{"formula": "Ba3Mg2Cu2Sb4", "sg": "P-3m1", "case": "evaluated at temperature T = 300 K", "xc": "r²SCAN+rVV10", "lattice thermal conductivity (a) [W/(m K)]": 3.5, "lattice thermal conductivity (b) [W/(m K)]": 3.5, "lattice thermal conductivity (c) [W/(m K)]": 2.9}
{"formula": "K2B2S7", "sg": "C2/c", "case": "evaluated at temperature T = 600 K", "xc": "r²SCAN", "lattice thermal conductivity (a) [W/(m K)]": 0.76, "lattice thermal conductivity (b) [W/(m K)]": 0.43, "lattice thermal conductivity (c) [W/(m K)]": 0.55}
{"formula": "YSc5N6", "sg": "C2/m", "case": "evaluated at temperature T = 300 K", "xc": "r²SCAN", "lattice thermal conductivity [W/(m K)]": 14, "isotopically pure lattice thermal conductivity [W/(m K)]": 14, "lattice thermal conductivity in 100 nm grains [W/(m K)]": 8.5, "lattice thermal diffusivity [mm²/s]": 5.4, "isochoric heat capacity [MJ/(m³ K)]": 2.68, "heat capacity weighted anharmonic linewidth percent of frequency": 1.7}
{"formula": "Ca4PtO6", "sg": "R-3c", "case": "evaluated at temperature T = 300 K", "xc": "r²SCAN", "lattice thermal conductivity [W/(m K)]": 3.9, "isotopically pure lattice thermal conductivity [W/(m K)]": 3.9, "lattice thermal conductivity in 100 nm grains [W/(m K)]": 3.2, "lattice thermal diffusivity [mm²/s]": 1.5, "isochoric heat capacity [MJ/(m³ K)]": 2.63, "heat capacity weighted anharmonic linewidth percent of frequency": 2.3}
{"formula": "MgGa2SnAs4", "sg": "I-42m", "case": "evaluated at temperature T = 600 K", "xc": "r²SCAN+rVV10", "lattice thermal conductivity [W/(m K)]": 7.2, "isotopically pure lattice thermal conductivity [W/(m K)]": 7.2, "lattice thermal conductivity in 100 nm grains [W/(m K)]": 3.8, "lattice thermal diffusivity [mm²/s]": 4.4, "isochoric heat capacity [MJ/(m³ K)]": 1.64, "heat capacity weighted anharmonic linewidth percent of frequency": 1.7}
{"formula": "FeVF6", "sg": "R-3", "case": "at 300 K", "xc": "r²SCAN+U", "lattice thermal conductivity [W/(m K)]": 7.6, "isotopically pure lattice thermal conductivity [W/(m K)]": 7.6, "lattice thermal conductivity in 100 nm grains [W/(m K)]": 6.0, "lattice thermal diffusivity [mm²/s]": 2.8, "isochoric heat capacity [MJ/(m³ K)]": 2.75, "heat capacity weighted anharmonic linewidth percent of frequency": 2.5}
{"formula": "BaSrTa2O7", "sg": "Immm", "case": "evaluated at temperature T = 300 K", "xc": "r²SCAN", "lattice thermal conductivity [W/(m K)]": 4.3, "isotopically pure lattice thermal conductivity [W/(m K)]": 4.3, "lattice thermal conductivity in 100 nm grains [W/(m K)]": 3.4, "lattice thermal diffusivity [mm²/s]": 1.9, "isochoric heat capacity [MJ/(m³ K)]": 2.29, "heat capacity weighted anharmonic linewidth percent of frequency": 2.6}
{"formula": "Tm2Cu(SO4)2(TeO3)2", "sg": "P-1", "case": "at 300 K", "xc": "r²SCAN", "lattice thermal conductivity (a) [W/(m K)]": 2.5, "lattice thermal conductivity (b) [W/(m K)]": 1.7, "lattice thermal conductivity (c) [W/(m K)]": 1.8}
{"formula": "KBS2O8", "sg": "P4/ncc", "case": "evaluated at temperature T = 600 K", "xc": "r²SCAN", "lattice thermal conductivity [W/(m K)]": 1.3, "isotopically pure lattice thermal conductivity [W/(m K)]": 1.3, "lattice thermal conductivity in 100 nm grains [W/(m K)]": 1.2, "lattice thermal diffusivity [mm²/s]": 0.46, "isochoric heat capacity [MJ/(m³ K)]": 2.73}
{"formula": "cadmium diarsenide", "sg": "Pna2_1", "case": "evaluated at temperature T = 300 K", "xc": "r²SCAN+rVV10", "lattice thermal conductivity (a) [W/(m K)]": 4.6, "lattice thermal conductivity (b) [W/(m K)]": 4.2, "lattice thermal conductivity (c) [W/(m K)]": 4.7}
{"formula": "Cd2SeS", "sg": "P-4m2", "case": "at 300 K", "xc": "r²SCAN+rVV10", "lattice thermal conductivity [W/(m K)]": 6.8, "isotopically pure lattice thermal conductivity [W/(m K)]": 7.0, "lattice thermal conductivity in 100 nm grains [W/(m K)]": 3.2, "lattice thermal diffusivity [mm²/s]": 4.7, "isochoric heat capacity [MJ/(m³ K)]": 1.47, "heat capacity weighted anharmonic linewidth percent of frequency": 2.1}
{"formula": "ZnGaPS", "sg": "R3m", "case": "at 600 K", "xc": "r²SCAN", "lattice thermal conductivity [W/(m K)]": 13, "isotopically pure lattice thermal conductivity [W/(m K)]": 14, "lattice thermal conductivity in 100 nm grains [W/(m K)]": 5.9, "lattice thermal diffusivity [mm²/s]": 6.7, "isochoric heat capacity [MJ/(m³ K)]": 2.01, "heat capacity weighted anharmonic linewidth percent of frequency": 2.7}
{"formula": "SrMn2S4", "sg": "Fdd2", "case": "evaluated at temperature T = 300 K", "xc": "r²SCAN", "lattice thermal conductivity (a) [W/(m K)]": 3.0, "lattice thermal conductivity (b) [W/(m K)]": 2.0, "lattice thermal conductivity (c) [W/(m K)]": 2.2}
{"formula": "aluminum(III) oxide", "sg": "C2/m", "case": "evaluated at temperature T = 300 K", "xc": "r²SCAN", "lattice thermal conductivity (a) [W/(m K)]": 11, "lattice thermal conductivity (b) [W/(m K)]": 14, "lattice thermal conductivity (c) [W/(m K)]": 16, "experiment": "Al2O3 (corundum, R-3c): thermal conductivity = 0.3 W/(cm K), or 30 W/(m K) (in the basal plane, 298 K), thermal conductivity = 38.9 W/(m K) (along c, 298 K)"}
{"formula": "Fe6Ge5", "sg": "C2/m", "case": "at 600 K", "xc": "r²SCAN", "remark": "metallic, and in good metals electrons carry most of the heat; the lattice part leaves out scattering by electrons, so may be too high", "lattice thermal conductivity (a) [W/(m K)]": 1.9, "lattice thermal conductivity (b) [W/(m K)]": 1.7, "lattice thermal conductivity (c) [W/(m K)]": 1.4}
{"formula": "MgGa4O7", "sg": "C2/c", "case": "evaluated at temperature T = 600 K", "xc": "r²SCAN", "lattice thermal conductivity (a) [W/(m K)]": 3.0, "lattice thermal conductivity (b) [W/(m K)]": 2.4, "lattice thermal conductivity (c) [W/(m K)]": 4.4}